Calculated properties

Crystal, Space group, Functional, Result
KTa3S6, P-62m, GGA-PBEsol, cell volume V 232.8 Å³; number of atoms in the cell 10
CsRbSe, Pnma, GGA-PBE, cell volume V (12 atoms) 575.6 Å³
TiTaW2, P4/mmm, GGA-PBEsol, unit cell volume 64.23 Å³; number of atoms in the cell 4
NiScO3, R3, r2SCAN+U, "unit cell volume (hexagonal axes, 30 atoms) 307.2 Å³"
SnGeSi2, I-42d, r²SCAN, unit cell volume (16 atoms) 385.6 Å³; volume per atom 24.10 Å³
ordered Na0.5Li0.5Hg, P4/mmm, r²SCAN, cell volume (4 atoms) 85.36 Å³; volume per atom 21.34 Å³
V5Nb3, P4/mmm, OFR2, unit cell volume 118.9 Å³; number of formula units Z 1
ScGeS, P4/nmm, r²SCAN, unit-cell volume (6 atoms) 109.0 Å³; volume per atom 18.17 Å³
PtPdSi2, P21/m, PET-MAD-S 1.6 (machine-learned potential), cell volume V 119.7 Å³; number of formula units Z 2; volume per atom 14.96 Å³
sillimanite (Al2SiO5), -, HSE06, unit cell volume 332.2 Å³; number of atoms in the cell 32
Sc3Ni2Cd, P4/mmm, SevenNet-l3i5 (machine-learned potential), volume of the conventional unit cell (6 atoms) 109.7 Å³; volume per atom 18.29 Å³
NdThGeP, I41md, r2SCAN+rVV10, cell volume V (16 atoms) 426.4 Å³; volume per atom 26.65 Å³
Sr2Si(CN2)4, I-4, r²SCAN, cell volume 432.6 Å³; number of formula units Z 2
YInSe3, R3c, LDA, cell volume V (hexagonal axes) 787.4 Å³; number of atoms in the cell 30
Al4NPAs2, R3m, GFN1-xTB (tight binding), conventional cell volume (hexagonal axes) 461.6 Å³; number of formula units Z 3
BaAuO2, C2/m, HSE06, unit cell volume 186.3 Å³; number of atoms in the cell 8